At the r2SCAN level, GdNiC2 in Amm2 shows an average volume per atom of 12.4 Å³/atom.